DFT-r2SCAN predicts that La2Ni6Al (space group P-3m1) has a width of the photon-energy range with hyperbolic dispersion of 0.00 eV and an absorptive part ε_2 of the interband dielectric function averaged from 800 to 2500 nm of 40.
r2SCAN+U+rVV10 gives MnInCl6 (space group C2) a valence band edge splitting ΔE_v between spin channels of 0.84 eV and an opposite-spin conduction band edge above the CBM of 2.48 eV.
PBEsol+U predicts that the S_O defect (2-fold site) in Sc2V2O7 (space group C2/m) (with 7.14% sulfur) has a total magnetization of the cell of 4 μ_B and a maximum atom-resolved spin moment of 1.073 μ_B.
DFT-HSE06 predicts that CsNO2 (space group C2) has a calculated lowest direct band-gap energy E_dir of 4.671 eV.